Simulation summary

Crystal  Space group  System  Theory  Remark  Result
hexagonal CuAlO2(10-10)/tetragonal AlGaAs2(001) [zincblende (100)] heterojunction  -  -  r²SCAN+rVV10 with HSE06 band edges  -  valence band offset E_v(CuAlO2) − E_v(AlGaAs2) -1.70 eV; conduction band offset E_c(CuAlO2) − E_c(AlGaAs2) 0.0503 eV
monoclinic SnBa2S4  No. 14  -  r²SCAN+rVV10  -  lattice vibrational free energy at 50 K 29 meV atom⁻¹; lattice vibrational free energy at 100 K 24 meV atom⁻¹; lattice vibrational free energy at 200 K 1 meV atom⁻¹; lattice vibrational free energy at 298 K -32 meV atom⁻¹; lattice vibrational free energy at 600 K -178 meV atom⁻¹; lattice vibrational free energy at 1000 K -430 meV atom⁻¹
cubic Mn3S4  No. 227  -  DFT-r2SCAN  -  imaginary part of the dielectric constant due to interband transitions at 0.5 eV 37; imaginary part of the dielectric constant due to interband transitions at 0.75 eV 12; imaginary part of the dielectric constant due to interband transitions at 1 eV 5.1; imaginary part of the dielectric constant due to interband transitions at 1.25 eV 5.5; imaginary part of the dielectric constant due to interband transitions at 1.5 eV 5.9; imaginary part of the dielectric constant due to interband transitions at 2 eV 5.1
α-quartz GeO2  P3121  N on O's site  DFT-HSE06  the host may rearrange around N_O(+2)  charge-state transition level (+2/+1) referenced to the VBM 1.15 eV; charge-state transition level (+2/+1) under the CBM 4.32 eV
rhombohedral CrNiF6  No. 148  at a temperature of 600 K  r²SCAN+U  -  grain-interior phonon thermal conductivity parallel to a at 100 nm grain size 3.0 W/m-K; intragrain lattice thermal conductivity along b for a grain size of 100 nm 3.0 W/m-K; single-grain lattice thermal conductivity κ_l (c axis, 100 nm grain) 3.9 W/m-K
tetragonal Li8N2Te  No. 109  point defect v_Te  DFT-HSE06  -  charge-state transition level (+2/+1) referenced to the VBM 0.91 eV; charge-state transition level (+2/+1) under the CBM 2.48 eV; charge-state transition level (+1/0) referenced to the VBM 1.54 eV; charge-state transition level (+1/0) under the CBM 1.85 eV
tetragonal ordered Mg0.2Cd0.8Te  No. 119  -1% (001) biaxial strain  DFT-PBEsol  -  calculated lowest direct band-gap energy E_dir 0.930 eV
hexagonal Ca2SrBa6  No. 187  -  DFT-r2SCAN  -  occupation n_5p per Ba atom 6.0; centre of gravity of the occupied Ba 5p states with respect to the Fermi energy -14.67 eV